Calculations on ScZnAlO4 (R3m) with r²SCAN yield an effective mass of electrons of 0.43 m0. Calculations on orthorhombic Sr3Ga2N4 (#52) with r²SCAN yield an isochoric specific heat capacity (298 K) of 0.407 J/(g K).